Calculated properties

## Sr2ZnNAs (space group P2_1/m)
r²SCAN results
unit cell volume (10 atoms): 227.2 Å³

## LiAgO (space group F-43m)
GGA-PBEsol results
unit cell volume (12 atoms): 149.6 Å³
volume per atom: 12.47 Å³

## La2NiSi3 (space group Pmm2)
GGA-PBEsol results
volume of the conventional unit cell: 122.0 Å³
number of formula units Z: 1

## In8P5Sb3 (space group Pm)
r²SCAN results
unit cell volume: 464.2 Å³
number of atoms in the cell: 16

## thallium gallium ditelluride (TlGaTe2) (space group I4/mcm)
HSEsol results
cell volume (16 atoms): 477.6 Å³

## MgCuSi (space group P4/nmm)
r²SCAN results
unit-cell volume: 94.02 Å³
number of atoms in the cell: 6

## Cs3MoO4 (space group P21/m)
r2SCAN+U results
conventional cell volume: 395.4 Å³
number of formula units Z: 2
volume per atom: 24.71 Å³

## HfTaC2 (space group P4/mmm)
PW91 results
unit-cell volume: 47.41 Å³
number of atoms in the cell: 4

## KNaMg2As2 (space group P4mm)
r2SCAN+rVV10 results
cell volume: 148.1 Å³
number of formula units Z: 1

## Co2ZnGa (space group I4/mmm)
r²SCAN results
unit cell volume: 94.16 Å³
number of formula units Z: 2

## MoPdTe4 (space group P2_1/c)
mBEEF results
unit cell volume (12 atoms): 281.1 Å³

## Pb3Ti2SnO9 (space group P4/mmm)
MACE-MPA-0 (machine-learned potential) results
conventional cell volume (15 atoms): 195.5 Å³
volume per atom: 13.03 Å³

## PbSn2ZnTe4 (space group Pmm2)
GGA-PBEsol results
volume of the unit cell: 236.9 Å³
number of atoms in the cell: 8

## LaNi5Sb3 (space group Cmcm)
GGA-PBEsol results
conventional cell volume: 618.5 Å³
number of formula units Z: 4

## kesterite CZSiS
AM05 results
unit-cell volume: 282.9 Å³
number of formula units Z: 2

## CsKBr2 (space group P-3m1)
GGA-PBEsol results
cell volume V: 160.8 Å³
number of atoms in the cell: 4